First-principles data

r2SCAN gives PuCuAsO in P4/nmm, no. 129 a states at Fermi level with spin-orbit coupling of 0.76 per eV per atom. r2SCAN gives PdPtAuIn in Pmmm, no. 47 a states at Fermi level with spin-orbit coupling of 0.17 per eV per atom.